orthorhombic intermetallic Zr$_3$Ti [Cmcm, #63]
functional: r²SCAN
resistivity times mean free path along worst axis: 25.8 ×10⁻¹⁶ Ω m²

tetragonal intermetallic Ca$_2$PdPt$_4$Ga$_3$ [P$\bar{4}$m2, #115]
functional: r²SCAN
resistivity times mean free path along worst axis: 18.7 ×10⁻¹⁶ Ω m²

monoclinic intermetallic Pd$_8$Zn$_2$Bi [C2/m, #12]
functional: r²SCAN
resistivity times mean free path along worst axis: 22.3 ×10⁻¹⁶ Ω m²

Ta3CP [Cmcm]
functional: r²SCAN
resistivity times mean free path along worst axis: 16.6 ×10⁻¹⁶ Ω m²

monoclinic intermetallic Pt$_8$Cu$_2$Ga [C2/m, #12]
functional: r²SCAN
resistivity times mean free path along worst axis: 19.6 ×10⁻¹⁶ Ω m²

monoclinic strontium chromium sulfide (SrCr$_5$S$_8$) [Cm, #8]
functional: r²SCAN
resistivity times mean free path along worst axis: 375 ×10⁻¹⁶ Ω m²
spin polarisation of current: 99 %

orthorhombic intermetallic LaZn [Pnma, #62]
functional: r²SCAN
resistivity times mean free path along worst axis: 23.0 ×10⁻¹⁶ Ω m²

tetragonal ruthenium aluminum phosphide (Ru$_2$AlP) [P4/mmm, #123]
functional: r²SCAN
resistivity times mean free path along worst axis: 24.4 ×10⁻¹⁶ Ω m²

tetragonal intermetallic Ti$_4$Ru$_3$Ga [P4/mmm, #123]
functional: r²SCAN
resistivity times mean free path along worst axis: 30.8 ×10⁻¹⁶ Ω m²

orthorhombic intermetallic BaRhZn$_2$ [Cmcm, #63]
functional: r²SCAN
resistivity times mean free path along worst axis: 32.3 ×10⁻¹⁶ Ω m²

CaCu4As3 [P4/mmm]
functional: r²SCAN
resistivity times mean free path along worst axis: 21.8 ×10⁻¹⁶ Ω m²

orthorhombic nickel cobalt sulfide (Ni$_6$Co$_3$S$_8$) [Imm2, #44]
functional: r²SCAN
resistivity times mean free path along worst axis: 25.0 ×10⁻¹⁶ Ω m²
spin polarisation of current: 32 %